- La3Mg2Ag3In [Amm2]: r²SCAN superconducting Tc (mu* = 0.10) 2.6 K, superconducting Tc (mu* = 0.16) 1.3 K
- AgTi3S6 [P-31c]: r²SCAN superconducting Tc (mu* = 0.10) 0.17 K, superconducting Tc (mu* = 0.16) 0.00 K